F6MgV (P-1)
functional: r²SCAN+U
CBM effective mass: 21.00 m0

B3H12Pa (Fm-3c)
functional: DFT (r2SCAN)
CBM effective mass: 1.40 m0

NaScS2 (R3m)
functional: DFT (PBEsol)
CBM effective mass: 0.83 m0

C10H12I2N2 (P-1)
functional: r²SCAN+rVV10
CBM effective mass: 6.00 m0

AgF7Ru (P21/c)
functional: r²SCAN+rVV10
CBM effective mass: 2.90 m0

Rb2Cr2O7 (C2/c)
functional: DFT (r2SCAN)
CBM effective mass: 18.00 m0

BeCaO2 (P3121)
functional: DFT (r2SCAN)
CBM effective mass: 1.20 m0

CsNbO3 (R3m)
functional: TASK
CBM effective mass: 1.67 m0

CaGeO5Si (C2/c)
functional: AM05
CBM effective mass: 0.48 m0

C4Si (R3m), under uniaxial strain of -1.2% in the [0001] direction
functional: DFT (PBEsol)
CBM effective mass: 0.42 m0

O2Sr (Pnma), ε_biax = +1.5% in the (010) plane
functional: DFT (PBEsol)
remark: doubtful: the k-points may have missed a band edge, or a crossing of bands
CBM effective mass: 1.11 m0

Ge2HfO8Sn (Imm2)
functional: DFT (r2SCAN)
CBM effective mass: 0.29 m0